Calculated properties

Compound, Symmetry, System, Method, Result
HfS2(0001)/HgCdTe2(100) [zincblende (110)], -, -, r2SCAN+rVV10, work of separation 0.20 J m-2; shortest film–substrate distance 3.54 Å; interface dipole (ID) 0.18 eV
RbBaGaF6, "P-31c, no. 163", -, r2SCAN meta-GGA, E above hull 69 meV per atom; cohesive energy 4.57 eV/atom; theoretical density 4.38 g/cm³
Y2CoRhO6, P21/c, -, r2SCAN+U shifted to the HSE06 gap, calculated blueshift of the absorption onset from the bandgap 0.27 eV; direct optical absorption onset E_onset at 10 μm⁻¹ 3.11 eV; α_dir(589 nm) 0.00 per μm; maximum theoretical PV efficiency for a 0.5-micrometer-thick absorber (direct absorption only) 6.4 %
RbMnZnH6, "P-6m2, no. 187", -, r2SCAN meta-GGA, 4p-projected electron count per Rb site in the occupied bands 6.0; DOS-weighted average of E − E_VBM over occupied Rb 4p states -11.83 eV; 3d-projected electron count per Mn site in the occupied bands 5.9; DOS-weighted average of E − E_VBM over occupied Mn 3d states -2.61 eV; 3d-projected electron count per Zn site in the occupied bands 10; DOS-weighted average of E − E_VBM over occupied Zn 3d states -7.56 eV
diamond-cubic Ge, -, "interstitial Zr (Zr(i)) diffusion, 2+ charge state, unpaired electrons: 2", r2SCAN meta-GGA, migration energy E_m for 3D transport 1.58 eV
Ba2CaAl2P4, "C2/m, no. 12", interstitial H atom, HSE06 hybrid DFT, (+/−) transition level above the valence band 0.88 eV; (+/−) transition level below the conduction band 0.13 eV
ZrGeSe3S, "Cmc21, no. 36", -, r2SCAN+rVV10, effective mass of electrons 0.64 m_0
AgIn3P2Te2, "P-4m2, no. 115", P-on-Te antisite defect, r2SCAN+rVV10 with HSE06 band edges, unpaired-electron count n_unp at a net charge of 0 1; unpaired-electron count n_unp at a net charge of -1 0.00
NaY(SO4)2, P21/m, at 300 K, r2SCAN meta-GGA, frequency at which the normalised accumulated lattice thermal conductivity for 100 nm crystallites reaches 50% 66 cm-1; frequency at which the normalised accumulated lattice thermal conductivity for 100 nm crystallites reaches 90% 231 cm-1
Sr4Te3S (121), "P2/c, no. 13", "top layer Sr, then Sr2Te3S", r2SCAN+rVV10, E_surf 0.44 J m-2
C10H3Br2Cl2IN2, "P1, no. 1", -, r2SCAN+rVV10, calculated direct gap E_g^dir 3.33 eV; calculated band gap with SOC 3.23 eV
Au3SbTe, R3m, -, r2SCAN+rVV10, d_NN(Au–Sb) 2.55 Å; d_NN(Au–Te) 2.60 Å